OFR2 run on Pb3S2Se (Cmc2_1), in the Hg3S2Se lattice finished: theoretical band-gap energy = 0.00 eV
DFT-r2SCAN run on Ca2LaIn9 (P4/mmm) (remark: metallic, and in good metals electrons carry most of the heat) finished: bulk-to-shear modulus ratio = 1.74, longitudinal sound velocity v_L = 3.52 km/s, shear-wave speed c_s = 2.01 km/s, average sound velocity = 2.23 km/s, θ_D = 224 K, κ_min = 0.48 W m⁻¹ K⁻¹
DFT-r2SCAN run on LaRuGe3 (I4mm) finished: temperature coefficient of resistivity at 300 K = 0.36 % per K, 77 K resistivity = 4.6 μΩ·cm, lowest 8 nm nanowire resistivity among the three axes at 300 K = 32 μΩ·cm, current-weighted MFP at 300 K = 7.2 nm, Drude relaxation time at 300 K = 11 fs, κ_el at 300 K from the Wiedemann–Franz relation = 27 W m⁻¹ K⁻¹
DFT-r2SCAN run on CrNiSi (P-62m) finished: occupation n_3d per Cr atom = 5.1, E_F-referenced center of mass of the occupied Cr 3d partial DOS = -2.19 eV, occupation n_3d per Ni atom = 8.9, E_F-referenced center of mass of the occupied Ni 3d partial DOS = -2.61 eV, occupation n_3p per Si atom = 3.1, E_F-referenced center of mass of the occupied Si 3p partial DOS = -4.15 eV
DFT-r2SCAN run on Li2AgSb (F-43m) finished: energy above the hull (EAH) = 0.0 meV per atom, cohesion energy = 2.65 eV atom⁻¹, volumetric mass density = 5.59 g cm⁻³, DFT+SOC formation energy = -0.504 eV atom⁻¹
DFT-r2SCAN run on FeZr2S4 (Cm), at 600 K finished: frequency below which phonons contribute 50% of κ_L in 100 nm grains = 66 cm-1, frequency below which phonons contribute 90% of κ_L in 100 nm grains = 114 cm-1
r2SCAN + spin-orbit coupling run on Y6UO12 (R-3), n-type conduction (remark: The electrons are so heavy that they may hop rather than move in bands, which the calculation assumes) finished: 600 K Seebeck coefficient when doped to 1e+18 carriers per cubic centimeter = -762 μV K⁻¹, 600 K Seebeck coefficient when doped to 1e+19 carriers per cubic centimeter = -564 μV K⁻¹, 600 K Seebeck coefficient when doped to 1e+20 carriers per cubic centimeter = -364 μV K⁻¹, 600 K Seebeck coefficient when doped to 1e+21 carriers per cubic centimeter = -155 μV K⁻¹
DFT-r2SCAN run on Tm3Rh3Ga8 (Immm) finished: unscreened Drude plasma energy = 3.22 eV, smallest principal Drude plasma energy ħω_p = 2.42 eV, lowest-energy plasmon = 14.48 eV, solar absorptivity of the opaque material = 43 %, T_lum (film thickness 10 nm) = 23 %, hyperbolic window width = 0.00 eV
DFT-HSE06 run on ZrS1.487O0.513 (P-3m1), random mixed crystal finished: theoretical SOC-corrected band gap = 2.20 eV
DFT-r2SCAN run on Y3Si2O6Cl5 (C2/m) finished: m_e* along b = 0.72 m0, electron effective mass in a direction tilted 2 degrees from the a axis = 5.2 m0, electron effective mass m_e* at 2° from the (001) normal = 13 m0
r2SCAN shifted to the HSE06 gap run on SrAuF6 (C2/m) finished: theoretical blueshift of the absorption onset from the bandgap = 0.08 eV, lowest photon energy with direct absorption coefficient α_dir ≥ 10 μm⁻¹ = 2.48 eV, absorption coefficient at 589 nm from direct transitions = 0.00 per μm, ideal solar cell efficiency for a 0.5 μm thick absorber with direct absorption only = 13.7 %
r2SCAN+rVV10 with HSE06 band edges run on Ca2Ge (100)/AgI (100) heterointerface finished: valence band offset ΔE_v (positive if lower in the substrate) = 2.41 eV, conduction band offset ΔE_c (positive if lower in the substrate) = 0.827 eV